Computed values

Compound, Space group, Case, Theory, Remark, Result
SrNiPdIn5, Imm2, -, r2SCAN meta-GGA, -, nearest neighbours (Ni–In) 2.50 Å; nearest neighbours (Pd–In) 2.61 Å; nearest neighbours (Sr–Pd) 3.54 Å
calcium ferrite-type MgAl2O4, Pnma, interstitial Mg, r²SCAN with HSE06 band edges, further charges may be stable, transition level above valence band (+2/+1) 6.00 eV; transition level below conduction band (+2/+1) 1.14 eV